formula, functional, remark, vibrational entropy S_vib at 300 K [k_B per atom], phonon zero-point energy [meV per atom]
amorphous In0.7Mg0.3O1.35, r2SCAN+rVV10, a learned potential made the glass, 2.51, 62.4
amorphous Ga0.28As0.36S0.36, r2SCAN+rVV10, a learned potential made the glass, 3.92, 36.2
amorphous Fe67B28C5, DFT (r2SCAN), a learned potential made the glass, 2.63, 57.8
amorphous Ge24Sb8Te68, r2SCAN+rVV10, a learned potential made the glass, 5.80, 19.4
amorphous In92W8 oxide, r2SCAN+rVV10, a learned potential made the glass, 2.68, 61.5
amorphous W35Ni25P25B15, DFT (r2SCAN), a learned potential made the glass, 3.26, 47.8
amorphous Sn0.54In0.46O1.77, r2SCAN+rVV10, a learned potential made the glass, 2.50, 65.3
amorphous Ge0.33Te0.08Se0.59, r2SCAN+rVV10, a learned potential made the glass, 4.88, 27.6